CrPd₁₄Te (space group P4/mmm, tetragonal) / r2SCAN / enthalpy of formation: -0.1 eV atom⁻¹
ZrMo2O8 (space group C2/c), -1.5% uniaxial strain along [001] / r2SCAN / static dielectric constant ε0: 13
La₈RuZn₂ (space group C2/m, monoclinic) / r2SCAN / single-crystal elastic constant C11: 41.7 GPa / single-crystal elastic constant C12: 31.0 GPa / single-crystal elastic constant C13: 20.6 GPa / single-crystal elastic constant C22: 51.7 GPa / single-crystal elastic constant C23: 31.1 GPa / single-crystal elastic constant C33: 37.0 GPa
film of tantalum carbide (100) on gallium selenide (0001) (P6₃/mmc) / r2SCAN+rVV10 / closest atomic contact across the interface: 2.94 Å / interface dipole potential: -0.0765 eV
La₂Ni₄Sb₃As (space group P-4m2, tetragonal) / HSE06 / calculated SOC-corrected band gap: 0.00 eV
Sr₂Bi₂O₂Te₃ (space group C2/m, monoclinic) / r2SCAN+rVV10 / enthalpy of formation: -1.6 eV atom⁻¹
RbTlHgCl₆ (space group P312, trigonal) / r2SCAN+rVV10 / convex hull distance ΔE_hull: 31 meV/atom / E_coh: 2.53 eV atom⁻¹ / density: 4.12 g/cm³ / E_form (SOC): -1.201 eV atom⁻¹
NaMgAs (space group P4/nmm), holes / r2SCAN+SOC / thermopower S with 1e+18 carriers/cm³ at 600 K: 686 μV K⁻¹ / thermopower S with 1e+19 carriers/cm³ at 600 K: 488 μV K⁻¹ / thermopower S with 1e+20 carriers/cm³ at 600 K: 296 μV K⁻¹ / thermopower S with 1e+21 carriers/cm³ at 600 K: 125 μV K⁻¹